Computed values

Ca2SrH4Te in No. 160
functional: DFT (r2SCAN)
unit cell volume (hexagonal axes): 468.5 Å³
number of atoms in the cell: 24
volume per atom: 19.52 Å³